At the r2SCAN meta-GGA level, MgZrSc5Sn (Amm2, orthorhombic) shows a ΔE_f of -0.22 eV/atom.